{"formula": "Al2Se5", "sg": "#87", "case": "(001)-plane biaxial strain: -0.5%", "xc": "r2SCAN meta-GGA", "strain perpendicular to the (001) plane [%]": 0.149}